Simulation summary

| formula | space group | method | computed least direct gap [eV] |
|---|---|---|---|
| As$_{2}$CaZn$_{2}$ | P-3m1 | HSE06 hybrid DFT | 1.29 |